First-principles data

| Compound | Symmetry | Theory | avg. Bader charge (Nb) [e] | avg. Bader charge (W) [e] | avg. Bader charge (Ir) [e] |
|---|---|---|---|---|---|
| NbW2Ir3 | P4/mmm | DFT (r2SCAN) | 1.15 | 0.94 | -1.01 |